Simulation summary

* RbK₂Sn₂Br₇ (space group Imm2): r2SCAN+rVV10 distance to the convex hull 66 meV/atom, energy of cohesion 3.03 eV/atom, mass density 3.61 g cm⁻³, formation energy with SOC -1.361 eV/atom
* monoclinic SF₆: r2SCAN+rVV10 distance to the convex hull 0.0 meV/atom, energy of cohesion 3.16 eV/atom, mass density 2.93 g cm⁻³; vs measured: SF6 (phase not stated): density 2.51 g/cm³ (solid)
* C₁₂H₁₄O₅S (space group P1̄): r2SCAN+rVV10 distance to the convex hull 373 meV/atom, energy of cohesion 4.62 eV/atom, mass density 1.58 g cm⁻³
* KPt₂Te₃ (space group R3̄m): r2SCAN+rVV10 distance to the convex hull 0.0 meV/atom, energy of cohesion 4.09 eV/atom, mass density 7.67 g cm⁻³, formation energy with SOC -0.604 eV/atom
* Ag₃ZnCl₆ (space group Cmc2₁): r2SCAN meta-GGA distance to the convex hull 40 meV/atom, energy of cohesion 2.60 eV/atom, mass density 4.26 g cm⁻³
* BaPtCl₆ (space group R3̄m): r2SCAN+rVV10 distance to the convex hull 38 meV/atom, energy of cohesion 3.59 eV/atom, mass density 4.48 g cm⁻³, formation energy with SOC -1.571 eV/atom; vs measured: BaPtCl6 (phase not stated): formation enthalpy -1.535 eV/atom (298 K)
* DyFe3(BO3)4 (space group P3121): r2SCAN+U (remark: 4f levels left out) distance to the convex hull 19 meV/atom, mass density 4.74 g cm⁻³, net moment of the non-4f electrons 0.00 μB per formula unit
* AlAmTaO₅ (space group C2/c): r2SCAN meta-GGA distance to the convex hull 15 meV/atom, energy of cohesion 6.71 eV/atom, mass density 8.28 g cm⁻³, formation energy with SOC -3.183 eV/atom
* ordered Mg₀.₂Hg₀.₄Cd₀.₄Se (space group I4̄m2): r2SCAN+rVV10 distance to the convex hull 19 meV/atom, energy of cohesion 2.61 eV/atom, mass density 6.17 g cm⁻³, formation energy with SOC -0.672 eV/atom
* Ba₂(O₂)F₂ (space group C2/m): r2SCAN meta-GGA distance to the convex hull 18 meV/atom, energy of cohesion 5.04 eV/atom, mass density 5.29 g cm⁻³
* rock-salt TlCl: r2SCAN+rVV10 distance to the convex hull 39 meV/atom, energy of cohesion 3.01 eV/atom, mass density 6.18 g cm⁻³, formation energy with SOC -1.087 eV/atom; vs measured: density 6.37 g/cm³ (NaCl structure); TlCl (Pm-3m): cohesive energy 2.63 eV per atom (heats of formation), formation enthalpy -204.9 kJ/mol, or -1.062 eV/atom (298 K)
* LiTlSnTe₂ (space group C2/m): r2SCAN+rVV10 distance to the convex hull 54 meV/atom, energy of cohesion 3.01 eV/atom, mass density 6.15 g cm⁻³, formation energy with SOC -0.490 eV/atom